Simulation summary

We ran DFT (r2SCAN) on wurtzite magnesium telluride and found that its unit cell volume is 134.9 Å³, its number of formula units Z is 2 and its volume per atom is 33.73 Å³.